DFT results

According to r2SCAN, SrCa2Sc6O12 (P-3) has a me* of 1.00 m_0.